tetragonal Cd₂HgSeTe₂ [No. 119]; Stillinger-Weber (force field); volume 31.7 Å³/atom
monoclinic MnPdF₆ [No. 14]; r2SCAN+U; formation energy -2.13 eV/atom
PbMg(CO3)2 [R32]; HSE; calculated least direct gap 5.48 eV
Th2CN [R-3m]; GGA-PBEsol; ratio of the highest to the lowest resistivity by direction 1.22; phonon-limited resistivity at 300 K along the best direction 24.76 μΩ cm; resistivity at 300 K of a square wire 8 nm wide 43.0 μΩ cm; Drude lifetime of the electrons at 300 K 7.8 fs; plasma energy in PBEsol 4.71 eV; phonon-limited resistivity at 77 K by Ziman's formula 2.54 μΩ cm
orthorhombic Li₂SiS₃ [No. 36]; DD-r2SCANH; excess of the least direct gap over the band gap by DD-r2SCANH 0.23 eV
Os2AuAl3 [P4/mmm], (001) surface; r²SCAN (remark: on the Al side of (001), nearest to Al and Os); energy of H2's fragments side by side in r2SCAN -0.59 eV
Zn2P2Se6 [R-3]; r²SCAN; holes' distance to the next band at their edge 0.63 eV; electrons' least distance to the next band, among the states near their edge 0.69 eV; holes' least distance to the next band, among the states near their edge 0.34 eV; mean hole mass within the layers in r2SCAN 0.50 mₑ
WSTe [R3m], sheet, 3 layers; MACE-MPA-0+D3(BJ) (machine-learned potential); cleavage energy 0.80 J/m2